DFT results

[DFT (r2SCAN)] Li4GeRuO6 (C2): occupation n_4s per Ge atom = 0.6, occupied Ge 4s band centre relative to the VBM = -8.85 eV, occupation n_4p per Ge atom = 0.9, occupied Ge 4p band centre relative to the VBM = -6.42 eV, occupation n_4d per Ru atom = 5.9, occupied Ru 4d band centre relative to the VBM = -3.95 eV